Calculated properties

HfOSe (P213); DFT (r2SCAN); total (electronic + ionic) dielectric constant 16.9
KAgSe (potassium silver selenide) (P4/nmm, tetragonal), (1 0 0) facet, terminated by half a layer of KAgSe over KAgSe, from the bulk band edges; hybrid DFT (HSE06); valence band maximum below the vacuum level 4.42 eV
YSbSe3 (P2_1/m, monoclinic), free holes; r2SCAN with spin–orbit coupling (remark: The undoped crystal's own electrons and holes change the coefficient by 10 μV/K or more up to 10¹⁸ per cm³ at 900 K, and the second set's often at heavier doping and lower temperature too. Those values hang on the gap, and on giving electrons and holes the same relaxation time. r2SCAN usually makes a gap too narrow. HSE06 gives these bands a gap of 1.27 eV); thermopower S with 1e+18 carriers/cm³ at 600 K 567 uV/K; thermopower S with 1e+19 carriers/cm³ at 600 K 370 uV/K; thermopower S with 1e+20 carriers/cm³ at 600 K 184 uV/K; thermopower S with 1e+21 carriers/cm³ at 600 K 56 uV/K
Sr2AmRuO6 (P21/c); DFT (r2SCAN); magnitude of the Ru quadrupole coupling constant 54.4 MHz; max. NQR freq. (Ru) 14.9 MHz
Pd6Sn2Ge (palladium tin germanide) (P-62m, hexagonal); DFT (r2SCAN); shear modulus 42.5 GPa; modulus of elasticity 117 GPa; Poisson coefficient 0.37; density 10.7 g/cc; K 147 GPa; universal anisotropy 1.3
Cs2K3NaH4F2 (C2, monoclinic); DFT (r2SCAN); cell volume per atom 23.4 Å³ per atom
Ba2TiSnO6 (barium titanium tin oxide) (Fm-3m, cubic), point defect Ti_Sn; r2SCAN with HSE06 band edges (remark: further charges may be stable); emission linewidth at 300 K for hole capture by the -1 charge state 0.50 eV
WTiS3Te (P3m1, trigonal); r2SCAN+D3(BJ); density 6.267 g/cc; ⟨d_NN⟩ 2.475 Å; cell parameter a 3.342 Å; lattice constant c 12.48 Å; average of the 6 shortest interatomic distances from the Ti site 2.437 Å
CaAl2O4-II; hybrid DFT (HSE06); theoretical E_g^dir 6.30 eV; theoretical fundamental gap including spin–orbit effects 6.26 eV
calcite-type ScBO3 (R-3c, rhombohedral), point defect Zr_Sc, in the growth that favours it most; r2SCAN with HSE06 band edges (remark: further charges may be stable); defect formation energy at mid-gap -0.61 eV
1T-SiTe2 (P-3m1), neutral Te vacancy, Te-rich; r2SCAN+rVV10; formation enthalpy 0.59 eV
CuRuAl2 (P4/mmm), 1 + 1 superlattice; PBEsol+DMFT; largest screened d-shell local moment in the paramagnetic phase 0.048 μ_B; largest instantaneous d-shell moment m_inst 1.345 μ_B; quasiparticle mass renormalization 1.056